First-principles data

When tetragonal Ag<sub>2</sub>MgSnSe<sub>4</sub> [I-4, No. 82] is calculated with GW (G0W0 from r2SCAN), the quasiparticle weight at valence top is 0.74 and the quasiparticle weight at conduction bottom is 0.78.